Calculated properties

SrTiO3 (Amm2)
functional: SevenNet-l3i5 (machine-learned potential)
cell volume: 123.7 Å³
number of atoms in the cell: 10
volume per atom: 12.37 Å³

Rh5Sb3 (Cmmm, orthorhombic)
functional: N12
cell volume (Z = 2): 256.1 Å³
volume per atom: 16.01 Å³